Calculated properties

1. ScIr2Si2 in I4/mmm: r²SCAN unit cell volume (10 atoms) 156.1 Å³
2. stannite-type CdCu2GeTe4: r2SCAN+rVV10 unit cell volume (16 atoms) 450.9 Å³
3. orthorhombic lanthanum oxycarbonate (La2O2(CO3)) in Cmcm: r²SCAN cell volume 461.1 Å³, number of formula units Z 4
4. HfZr2N3 in Immm: r²SCAN cell volume 142.9 Å³, number of atoms in the cell 12
5. monoclinic In3Al3SbAs5 in Cm: BEEF-vdW cell volume V 684.1 Å³, number of atoms in the cell 24
6. KSr2Si3O8(OH) in P-1: r²SCAN unit cell volume (32 atoms) 437.1 Å³, volume per atom 13.66 Å³
7. tetragonal CoTa2 in I4/mcm: PET-OMat-S (machine-learned potential) conventional cell volume 186.5 Å³, number of formula units Z 4
8. orthorhombic ScHBr2 in Immm: r²SCAN volume of the unit cell (Z = 2) 199.9 Å³
9. monoclinic Ga2Ag2SSe3 in C2: r2SCAN+rVV10 conventional cell volume 374.0 Å³, number of atoms in the cell 16
10. tetragonal AlPt2Mo in P4/mmm: EAM (force field) cell volume (4 atoms) 61.43 Å³
11. CsCl-type cesium bromide in Pm-3m: GGA-PBE unit cell volume (2 atoms) 84.30 Å³
12. orthorhombic Sn2NiPt in Pnnm: SevenNet-l3i5 (machine-learned potential) unit-cell volume 154.8 Å³, number of atoms in the cell 8
13. hexagonal Hg3AsS4Br in P6_3mc: revPBE+D3 unit cell volume 434.3 Å³, number of atoms in the cell 18, volume per atom 24.13 Å³
14. trigonal ordered Na0.75Li0.25S in P3m1: GGA-PBEsol unit cell volume 325.5 Å³, number of atoms in the cell 16, volume per atom 20.34 Å³
15. tetragonal Zn3Pd4La2Ge in P-4m2: r²SCAN cell volume (Z = 1) 194.6 Å³, volume per atom 19.46 Å³
16. Ni5SnSb in P4/mmm: PET-OMat-S (machine-learned potential) unit-cell volume 99.55 Å³, number of formula units Z 1